DFT results

trigonal MgZnSeS in P3m1 was studied in r²SCAN, where its constant-volume heat capacity at 50 K equals 25.2 J/(mol K), its constant-volume heat capacity at 100 K equals 54.8 J/(mol K), its constant-volume heat capacity at 200 K equals 82.0 J/(mol K), its constant-volume heat capacity at 298 K equals 90.8 J/(mol K), its constant-volume heat capacity at 600 K equals 97.6 J/(mol K) and its constant-volume heat capacity at 1000 K equals 98.8 J/(mol K).

Within r²SCAN, BaIn2 in Imma is found to have a constant-volume heat capacity at 50 K of 45.3 J/(mol K), a constant-volume heat capacity at 100 K of 64.8 J/(mol K), a constant-volume heat capacity at 200 K of 72.0 J/(mol K), a constant-volume heat capacity at 298 K of 73.5 J/(mol K), a constant-volume heat capacity at 600 K of 74.4 J/(mol K) and a constant-volume heat capacity at 1000 K of 74.7 J/(mol K).